Simulation summary

We ran r²SCAN, for the best-conducting or the mean polarisation on YAl2Ge2 (space group P-3m1, #164) and found that its photon energy at which the imaginary part of the interband dielectric function reaches 1 (highest-conductivity polarization or polarization average) is 0.33 eV and its lowest plasmon energy (best-conducting or mean polarization) is 15.39 eV.